{"formula": "Ag9 Mg2 Sr1", "sg": "R-3m", "xc": "r²SCAN", "distance to the convex hull [meV atom⁻¹]": 52, "E_coh [eV atom⁻¹]": 2.70, "D(EF) [per eV per atom]": 0.25, "bare linear specific-heat coefficient γb [mJ/(mol K²)]": 7.1, "volumetric mass density [g/cc]": 7.52}
{"formula": "β-lanthanum scandium borate (LaSc3(BO3)4)", "sg": "R32", "xc": "r²SCAN", "S_vib(50 K) [J/(mol K)]": 20, "S_vib(100 K) [J/(mol K)]": 72, "S_vib(200 K) [J/(mol K)]": 198, "S_vib(298 K) [J/(mol K)]": 312, "S_vib(600 K) [J/(mol K)]": 574, "S_vib(1000 K) [J/(mol K)]": 802}
{"formula": "Ca4 O1 P1 Sb1", "sg": "I4mm", "xc": "r²SCAN", "constant-volume heat capacity at 50 K [J/(mol K)]": 44.1, "constant-volume heat capacity at 100 K [J/(mol K)]": 100.1, "constant-volume heat capacity at 200 K [J/(mol K)]": 144.9, "constant-volume heat capacity at 298 K [J/(mol K)]": 159.6, "constant-volume heat capacity at 600 K [J/(mol K)]": 170.8, "constant-volume heat capacity at 1000 K [J/(mol K)]": 172.9}
{"formula": "non-crystalline Ge–Sb–Te–Se (29 at.% Ge, 19 at.% Sb, 23 at.% Te and 29 at.% Se)", "xc": "r²SCAN+rVV10", "remark": "a learned potential made the glass", "phonon contribution to the entropy at 300 K [k_B per atom]": 5.34, "zero-point vibrational energy (ZPVE) [meV atom⁻¹]": 22.4}
{"formula": "Ir3 Sn2 Zr2", "sg": "R3m", "xc": "r²SCAN", "distance to the convex hull [meV atom⁻¹]": 33, "E_coh [eV atom⁻¹]": 6.36, "D(EF) [per eV per atom]": 0.49, "bare linear specific-heat coefficient γb [mJ/(mol K²)]": 8.19, "volumetric mass density [g/cc]": 12.44, "formation energy per atom including spin-orbit coupling [eV atom⁻¹]": -0.735}
{"formula": "V12W3Mo", "sg": "P4/mmm", "xc": "r²SCAN", "distance to the convex hull [meV atom⁻¹]": 15, "E_coh [eV atom⁻¹]": 5.40, "D(EF) [per eV per atom]": 1.20, "bare linear specific-heat coefficient γb [mJ/(mol K²)]": 45.3, "volumetric mass density [g/cc]": 9.37, "formation energy per atom including spin-orbit coupling [eV atom⁻¹]": -0.042}
{"formula": "Rh6 Sn1 Tc1", "sg": "P4/mmm", "xc": "r²SCAN", "distance to the convex hull [meV atom⁻¹]": 0.0, "E_coh [eV atom⁻¹]": 5.49, "D(EF) [per eV per atom]": 0.65, "bare linear specific-heat coefficient γb [mJ/(mol K²)]": 12.32, "volumetric mass density [g/cc]": 12, "formation energy per atom including spin-orbit coupling [eV atom⁻¹]": -0.214}
{"formula": "Ca3 Cu2 O5", "sg": "Immm", "case": "-1% biaxial strain in the (010) plane", "xc": "PBEsol+DMFT", "remark": "doubtful: the run may have ended in a false, metastable or unconverged electronic or spin state", "Sommerfeld constant [mJ/(mol K²)]": 24.41}
{"formula": "Ir1 Mn1 Si1 Ti1", "sg": "F-43m", "xc": "r²SCAN", "constant-volume heat capacity at 50 K [J/(mol K)]": 11.2, "constant-volume heat capacity at 100 K [J/(mol K)]": 40.4, "constant-volume heat capacity at 200 K [J/(mol K)]": 75.6, "constant-volume heat capacity at 298 K [J/(mol K)]": 87.6, "constant-volume heat capacity at 600 K [J/(mol K)]": 96.4, "constant-volume heat capacity at 1000 K [J/(mol K)]": 98.4}
{"formula": "C3 Si2 Ti1", "sg": "P3m1", "xc": "GGA-PBEsol", "min. optical phonon freq. at Γ (imag. as negative) [cm^-1]": 128.4, "average linear thermal expansion coefficient at 300 K [ppm/K]": 2.233, "CTE perpendicular to c at 300 K [ppm/K]": 2.013, "linear thermal expansion coefficient parallel to the c axis at 300 K [ppm/K]": 2.673, "average Grüneisen parameter at 300 K": 0.587, "heat capacity Cp at 300 K [J/(mol K)]": 91.92}
{"formula": "Al5 Y3", "sg": "Cmcm", "xc": "r²SCAN", "distance to the convex hull [meV atom⁻¹]": 56, "E_coh [eV atom⁻¹]": 4.29, "D(EF) [per eV per atom]": 0.53, "bare linear specific-heat coefficient γb [mJ/(mol K²)]": 10.08, "volumetric mass density [g/cc]": 3.78}
{"formula": "Pt8Cu2Au", "sg": "C2/m", "xc": "r²SCAN", "distance to the convex hull [meV atom⁻¹]": 55, "E_coh [eV atom⁻¹]": 5.20, "D(EF) [per eV per atom]": 0.99, "bare linear specific-heat coefficient γb [mJ/(mol K²)]": 25.5, "volumetric mass density [g/cc]": 19.14, "formation energy per atom including spin-orbit coupling [eV atom⁻¹]": -0.049}
{"formula": "Co10 Ge3 O16", "sg": "R-3m", "xc": "r²SCAN+U", "S_vib(50 K) [J/(mol K)]": 20, "S_vib(100 K) [J/(mol K)]": 107, "S_vib(200 K) [J/(mol K)]": 331, "S_vib(298 K) [J/(mol K)]": 534, "S_vib(600 K) [J/(mol K)]": 972, "S_vib(1000 K) [J/(mol K)]": 1325}
{"formula": "Al3 Cr1 Ta2", "sg": "R-3m", "xc": "r²SCAN", "distance to the convex hull [meV atom⁻¹]": 28, "E_coh [eV atom⁻¹]": 5.30, "D(EF) [per eV per atom]": 0.50, "bare linear specific-heat coefficient γb [mJ/(mol K²)]": 7.02, "volumetric mass density [g/cc]": 8.87, "formation energy per atom including spin-orbit coupling [eV atom⁻¹]": -0.271}
{"formula": "Sn2GeSiO8", "sg": "Cmmm", "xc": "PET-OMAD-S (machine-learned potential)", "min. optical phonon freq. at Γ (imag. as negative) [cm^-1]": 107.2, "average linear thermal expansion coefficient at 300 K [ppm/K]": 4.659, "average Grüneisen parameter at 300 K": 1.072, "heat capacity Cp at 300 K [J/(mol K)]": 212.9, "entropy at 298.15 K [J/(mol K)]": 183.2}
{"formula": "TlP5", "sg": "Pmc21", "xc": "r²SCAN", "constant-volume heat capacity at 50 K [J/(mol K)]": 41.4, "constant-volume heat capacity at 100 K [J/(mol K)]": 70.8, "constant-volume heat capacity at 200 K [J/(mol K)]": 111.0, "constant-volume heat capacity at 298 K [J/(mol K)]": 129.0, "constant-volume heat capacity at 600 K [J/(mol K)]": 144.0, "constant-volume heat capacity at 1000 K [J/(mol K)]": 147.6}
{"formula": "GdBiO3", "sg": "R-3", "xc": "r²SCAN", "S_vib(50 K) [J/(mol K)]": 16.0, "S_vib(100 K) [J/(mol K)]": 45.0, "S_vib(200 K) [J/(mol K)]": 97.0, "S_vib(298 K) [J/(mol K)]": 137.0, "S_vib(600 K) [J/(mol K)]": 217.0, "S_vib(1000 K) [J/(mol K)]": 279.0}
{"formula": "Al3 Hf2 Zn1", "sg": "R-3m", "xc": "r²SCAN", "distance to the convex hull [meV atom⁻¹]": 0.0, "E_coh [eV atom⁻¹]": 4.66, "D(EF) [per eV per atom]": 0.33, "bare linear specific-heat coefficient γb [mJ/(mol K²)]": 4.74, "volumetric mass density [g/cc]": 8.30, "formation energy per atom including spin-orbit coupling [eV atom⁻¹]": -0.501}
{"formula": "C1 N4 Nb3 Ti2", "sg": "P-6m2", "xc": "PBEsol+DMFT", "Sommerfeld constant [mJ/(mol K²)]": 12.92}
{"formula": "Hf1 O4 Sn1", "sg": "Cmmm", "xc": "r²SCAN, quasi-harmonic to first order, at constant pressure, with the electrons' part, if any", "CP (r²SCAN, T = 300 K) [J/(mol K)]": 114.0}
{"formula": "KIn3", "sg": "Cmcm", "xc": "r²SCAN", "distance to the convex hull [meV atom⁻¹]": 27, "E_coh [eV atom⁻¹]": 2.24, "D(EF) [per eV per atom]": 0.31, "bare linear specific-heat coefficient γb [mJ/(mol K²)]": 2.88, "volumetric mass density [g/cc]": 5.37}
{"formula": "K2 Te2 Zn1", "sg": "Ibam", "xc": "r²SCAN+rVV10, harmonic", "highest lattice vibrational frequency from the r2SCAN meta-GGA [cm^-1]": 195, "r2SCAN vibrational entropy at 298 K [J/(mol K)]": 226.0, "phonon ω_min (r2SCAN, negative if imaginary, else 0) [cm^-1]": 0, "RMS displacement of Te along one axis at 0 K (r2SCAN) [Å]": 0.0451, "Te phonon band center from r2SCAN [cm^-1]": 87, "Te-sublattice mean force constant at the r2SCAN level [N/m]": 70}
{"formula": "Co1 Ga5 Ho1", "sg": "P4/mmm", "xc": "r²SCAN", "distance to the convex hull [meV atom⁻¹]": 0.0, "D(EF) [per eV per atom]": 0.25, "bare linear specific-heat coefficient γb [mJ/(mol K²)]": 4.13, "volumetric mass density [g/cc]": 8.11}
{"formula": "Fe3Zn4", "sg": "P63/m", "xc": "r²SCAN", "distance to the convex hull [meV atom⁻¹]": 33, "E_coh [eV atom⁻¹]": 2.83, "D(EF) [per eV per atom]": 0.35, "bare linear specific-heat coefficient γb [mJ/(mol K²)]": 5.88, "volumetric mass density [g/cc]": 7.96}